Computed values

cubic Hf$_4$Ni$_5$Sn$_4$ (P-43m); r²SCAN; incompressibility 145 GPa
SrMgPdSi2 (I-4m2); PET-OMat-S (machine-learned potential); incompressibility 71 GPa
tetragonal YRh$_2$GeSi (I4mm); r²SCAN; incompressibility 154 GPa
monoclinic KBiTe$_2$ (C2/c); r²SCAN; incompressibility 13 GPa